CoY2La2 (C2/m)
functional: DFT (r2SCAN)
bulk resistivity times mean free path along the axis where the product is largest: 40.1 ×10⁻¹⁶ Ω m²
current spin polarisation P: -1 %